[PET-OMat-S (machine-learned potential)] TiNbCN (space group No. 51): bulk modulus B0 = 260 GPa
[PBEsol] K₂Zn₂AsSb (space group No. 187): bulk modulus B0 = 30 GPa
[PET-OMat-S (machine-learned potential)] Ag₂Ni (space group No. 164): bulk modulus B0 = 113 GPa
[PBEsol] Ti₂Nb₂CN₃ (space group No. 38): bulk modulus B0 = 285 GPa
[r²SCAN] RuPt₄NiGe₄ (space group No. 38): bulk modulus B0 = 183 GPa
[r²SCAN] ThHg₃ (space group No. 194): bulk modulus B0 = 82 GPa
[r2SCAN+rVV10] gadolinium scandium aluminum garnet (Gd₃Sc₂Al₃O₁₂): bulk modulus B0 = 174 GPa; vs expt.: bulk modulus 191.6 GPa (garnet)
[r²SCAN] ordered ZnSe₀.₅S₀.₅ (space group No. 115): bulk modulus B0 = 71 GPa